- MnZr₂S₄ (C2/m, monoclinic): DFT (r2SCAN) shear modulus 44.2 GPa, Young's modulus 110 GPa, Poisson ratio 0.25, density 4.41 g/cm³, hydrostatic bulk modulus 71.7 GPa, universal anisotropy index 0.33
- ordered NiGa₀.₇₅Al₀.₂₅ (P4/mmm, tetragonal): DFT (r2SCAN) shear modulus 58.5 GPa, Young's modulus 158 GPa, Poisson ratio 0.35, density 8.24 g/cm³, hydrostatic bulk modulus 178 GPa, universal anisotropy index 3.5
- zinc-blende GaAs (F-43m): DFT (r2SCAN) shear modulus 48 GPa, Young's modulus 117 GPa [experiment: shear modulus = 46.6 GPa, Young's modulus = 120 GPa (zincblende)]
- Ca₂Pd₃CuGe₄ (P4̄m2, tetragonal): DFT (r2SCAN) shear modulus 25.4 GPa, Young's modulus 70.1 GPa, Poisson ratio 0.38, density 6.76 g/cm³, hydrostatic bulk modulus 94.8 GPa, universal anisotropy index 0.76